Within MS1, VCoGe₂ [P4/nmm] (+1% equibiaxial strain in (001)) is found to have a mean density of states in a window of roughly ±0.2 eV centred on EF of 0.652 states/eV per atom.